1. 1T-S2Sn, under 6 GPa: GW (G0W0@PBEsol) calculated smallest direct gap 2.168 eV; vs experiment: S2Sn (CdI2 type, P-3m1) at ambient pressure: smallest direct gap 2.88 eV (single crystal, forbidden direct transitions, optical absorption)
2. BiSbSeTe2 in #160: r2SCAN+rVV10 calculated smallest direct gap 0.160 eV
3. PbCl2, sheet, two layers, turned 180°, Cl over Cl: HSE06@PBE calculated smallest direct gap 4.414 eV
4. Cu3NbSSe3 in #160, +1% (11-20) biaxial strain: DFT (r2SCAN) calculated smallest direct gap 2.025 eV
5. HfO6Sr2Zr in #87: hybrid DFT (HSE06) calculated smallest direct gap 5.571 eV
6. KLaS2 in #166, +4.5% (0001) biaxial strain: DFT (r2SCAN) calculated smallest direct gap 3.310 eV
7. C2HfSi in #156, under 6 GPa: DFT-PBEsol calculated smallest direct gap 1.286 eV
8. K2S in #225: hybrid DFT (HSE06) calculated smallest direct gap 3.647 eV